Computed values

PET-MAD-S 1.6 (machine-learned potential) predicts that Ag1 Cu2 Sn4 [R-3m, no. 166] has an atomic volume of 21.4 Å³/atom.

r2SCAN gives Al3 Cu1 La1 [I4mm, no. 107] a vibrational contribution to the free energy at 50 K of 37 meV/atom, a vibrational contribution to the free energy at 100 K of 35 meV/atom, a vibrational contribution to the free energy at 200 K of 19 meV/atom, a vibrational contribution to the free energy at 298 K of -6 meV/atom, a vibrational contribution to the free energy at 600 K of -126 meV/atom and a vibrational contribution to the free energy at 1000 K of -345 meV/atom.